Simulation summary

* TiGe (space group Pnma, orthorhombic): r2SCAN+D3(BJ)-ATM cell volume V (8 atoms) 126.0 Å³
* ScNb2Pt6Ni3 (space group C2/m): DFT (PBEsol) volume of the unit cell (Z = 2) 345.0 Å³